Calculated properties

When Fe$_5$F$_{14}$ (Cmmm) (element: Fe) is calculated with r2SCAN+U+V (U and V by linear response), the largest atomic magnetic moment from r²SCAN+U+V is 4.09 μ_B.
When Cs2NiPdF6 (P4/mmm) (element: Pd) is calculated with r2SCAN+U+V (U and V by linear response), the largest atomic magnetic moment from r²SCAN+U+V is 1.77 μ_B.